Simulation summary

[DFT (PBEsol)] K5Na3O4 (space group P-43m): effective mass of electrons = 0.37 m_0
[DFT (r2SCAN)] rock-salt BaS (space group Fm-3m, No. 225), +0.5% biaxial strain in the (001) plane (remark: doubtful): effective mass of electrons = 0.45 m_0
[DFT (PBEsol)] antifluorite Rb2S (space group Fm-3m), at 6 GPa: effective mass of electrons = 0.33 m_0
[WC] wurtzite AlN (space group P63mc, No. 186), +2% biaxial strain in the (0001) plane, other dimensions held: effective mass of electrons = 0.28 m_0
[DFT (PBE)] HfSiC2 (space group P3m1, No. 156), -2.4% uniaxial strain along [1-100]: effective mass of electrons = 0.39 m_0
[DFT (r2SCAN)] Rb2O (space group P-3m1, No. 164): effective mass of electrons = 0.39 m_0
[DFT (PBEsol)] LiF (space group Fm-3m): effective mass of electrons = 0.88 m_0
[DFT (PBEsol)] K2PdBr4 (space group P4/mmm, No. 123), +2% uniaxial strain along [001]: effective mass of electrons = 0.73 m_0
[DFT (r2SCAN)] SrCoO2 (space group Fmmm, No. 69): effective mass of electrons = 1.18 m_0
[MS2] half-Heusler TiNiSi: effective mass of electrons = 0.85 m_0
[DFT (PBEsol)] Ca4SO3 (space group Pm-3m): effective mass of electrons = 0.49 m_0
[DFT-LDA] YInN2 (space group P-4m2, No. 115): effective mass of electrons = 0.22 m_0
[DFT (r2SCAN)] NiCO3 (space group R-3c), -1% uniaxial strain along [11-20] (remark: doubtful): effective mass of electrons = 4.84 m_0
[DFT-LDA] zinc-blende ZnO, +1.2% uniaxial strain along [110]: effective mass of electrons = 0.12 m_0; vs measured: unstrained ZnO (P63mc): electron mass = 0.23 m_e (single crystal, bare mass, nearly isotropic, cyclotron resonance)
[PBE+D3(BJ)] InGaAl8As10 (space group Cm): effective mass of electrons = 0.09 m_0
[DFT (PBEsol)] zinc-blende GaP (space group F-43m, No. 216), -2.25% biaxial strain in the (001) plane, other dimensions held: effective mass of electrons = 0.31 m_0; vs measured: GaP (F-43m): electron mass = 0.25 m_e (n-type, cyclotron mass, B along [100], pulsed-field cyclotron resonance)